crystal  space group  functional  result
zinc blende ZnS  -  PBEsol  unit-cell volume 153.9 Å³; number of atoms in the cell 8
InAl2P3  I-4m2  PET-OMAD-S (machine-learned potential)  volume of the conventional unit cell 263.7 Å³; number of atoms in the cell 12
MgTe₂  P3̄m1  vdW-DF3-opt2  unit cell volume 86.49 Å³; number of formula units Z 1
PbZr₃Si₄O₁₆  Cm  r²SCAN+rVV10  unit-cell volume 529.9 Å³; number of atoms in the cell 48
zinc blende HgSe  F4̄3m  SCAN  volume of the unit cell 232.9 Å³; number of formula units Z 4; volume per atom 29.12 Å³
TaNbSe  P4/nmm  r²SCAN  unit-cell volume (6 atoms) 116.6 Å³; volume per atom 19.44 Å³
CdZn₄Se₅  I4̄m2  r²SCAN  unit cell volume 477.6 Å³; number of atoms in the cell 20
siderite (FeCO₃)  R3̄c  vdW-DF3-opt2  volume of the conventional unit cell (hexagonal axes, Z = 6) 285.9 Å³; volume per atom 9.530 Å³
YB₃O₆  Ibam  HSE06  cell volume V (40 atoms) 391.6 Å³
Y₃Fe₂Ru₄  P1̄  r²SCAN+rVV10  cell volume (Z = 2) 309.8 Å³
Cu₅PdNi₂  I4/mmm  vdW-DF3-opt1  unit-cell volume 184.7 Å³; number of atoms in the cell 16; volume per atom 11.54 Å³
LiTiRhSn  F-43m  HSE06  cell volume (Z = 4) 241.4 Å³; volume per atom 15.09 Å³
Ni3Pt4Cu  Pmma  r²SCAN  cell volume 211.7 Å³; number of formula units Z 2
Sr₄IrAu  P4/mmm  PET-OMat-S (machine-learned potential)  unit cell volume 208.2 Å³; number of formula units Z 1; volume per atom 34.69 Å³
SnMoSe₅  P3m1  r²SCAN+rVV10  unit cell volume 164.6 Å³; number of formula units Z 1; volume per atom 23.51 Å³
VF₂  P3̄m1  r²SCAN+U+rVV10  conventional cell volume 36.54 Å³; number of formula units Z 1; volume per atom 12.18 Å³